First-principles data

According to PET-MAD-S 1.6 (machine-learned potential), cubic SrF2 has a unit cell volume (12 atoms) of 194.6 Å³ and a volume per atom of 16.22 Å³.
At the PET-OMat-S (machine-learned potential) level, Sn2Ge3Se2Te2S [Cm] shows a unit cell volume of 544.0 Å³, a number of formula units Z of 2 and a volume per atom of 27.20 Å³.